When electrons in rhombohedral potassium niobium oxide (R3m) is calculated with HSE06 + SOC, the peak τ-scaled power factor σS²/τ at 300 K is 20 ×10¹⁰ W/(m K² s), the peak τ-scaled power factor σS²/τ at 600 K is 59 ×10¹⁰ W/(m K² s) and the peak τ-scaled power factor σS²/τ at 900 K is 97 ×10¹⁰ W/(m K² s).
We ran DFT (r2SCAN) on tetragonal Y$_3$Rh$_2$B$_2$N$_3$ (I4/mmm) and found that its interband ε$_2$ averaged over 800–2500 nm is 16.
When Nb on the Ti site (Nb$_{\mathrm{Ti}}$) in macedonite (lead titanium oxide) is calculated with hybrid DFT (HSE06) (remark: further charges may be stable), the (0/+) level relative to the valence band maximum is 2.52 eV and the (0/+) level's depth below the conduction band minimum is 0.60 eV.
When Ba3La (P-6m2) is calculated with DFT (r2SCAN), the number of interstitial electrons per formula unit is 0.02.
When a neutral N-on-C antisite defect (N$_{\mathrm{C}}$) in orthorhombic AgNCO (Cmcm) (32-atom cell, from the pure elements) is calculated with rev-vdW-DF2 (remark: doubtful: it includes the strain energy of another functional's geometry), the formation energy E$_f$ is 1.01 eV.
We ran DFT (r2SCAN) on the (110) monoclinic Li$_3$Mg$_8$Ag surface (C2/m) and found that its E$_{vac}$ − E$_F$ is 3.26 eV.
When the (211) tetragonal YCu$_2$O$_4$ surface (I4$_1$/a) (outermost layer Cu, subsurface O, from the bulk band edges) is calculated with DFT (r2SCAN), the E$_{vac}$ − E$_{CBM}$ is 4.80 eV.
When tetragonal BaIr$_2$P$_2$ (I4/mmm) is calculated with DFT (r2SCAN), the average second-order on-site IFC of Ba atoms is 52 N/m, the average second-order on-site IFC of Ir atoms is 253 N/m and the average second-order on-site IFC of P atoms is 177 N/m.